Calculated properties

## La$_2$NiGe$_2$ (No. 12)
DFT (r2SCAN) results
La 5d contribution to N(E$_F$) in states per eV per La atom: 0.52
La 4f contribution to N(E$_F$) in states per eV per La atom: 0.044
Ni 3d contribution to N(E$_F$) in states per eV per Ni atom: 0.30
Ge 4s contribution to N(E$_F$) in states per eV per Ge atom: 0.009
Ge 4p contribution to N(E$_F$) in states per eV per Ge atom: 0.13

## ordered Hf$_{0.5}$Zr$_{0.5}$O$_2$ (No. 7), V$_\text{Hf}$-H$_\text{i}$ associate, chemically ordered alloy
DFT (r2SCAN) results
remark: v_Hf can rearrange into a lower defect
E$_{bind}$ for (V$_\text{Hf}$–H$_\text{i}$)$^{-}$ formed from V$_\text{Hf}^{2-}$ + H$_\text{i}^{+}$ (isolated defects minus complex): 1.68 eV
E$_{bind}$ for (V$_\text{Hf}$–H$_\text{i}$)$^{3-}$ formed from V$_\text{Hf}^{4-}$ + H$_\text{i}^{+}$ (isolated defects minus complex): 2.24 eV

## AgGeTeSe (P4mm)
r2SCAN+rVV10 results
Te-site V$_{zz}$: -35.8 ×10²¹ V/m²
EFG asymmetry parameter η at the Te site: 0.00
Se-site V$_{zz}$: 17.5 ×10²¹ V/m²
EFG asymmetry parameter η at the Se site: 0.00

## Y$_2$Pd$_3$AgAl$_4$ (No. 21), point defect Au$_\text{Pd}$ (4-fold site), 1 of 9 replaced
DFT (r2SCAN) results
density of electronic states g(E) within roughly 0.4 eV on either side of the Fermi level: 0.562 states/eV per atom